Within DFT-PBEsol, Ge3C5 (space group P-43m) is found to have a unit cell volume of 81.64 Å³ and a number of formula units Z of 1.